Calculations on Mn1 O6 Sr1 Te1 (P312, trigonal) with r2SCAN+U yield a rms displacement at 298 K (O, c) of 0.091 Å and a rms displacement at 298 K (O, perpendicular to c) of 0.083 Å.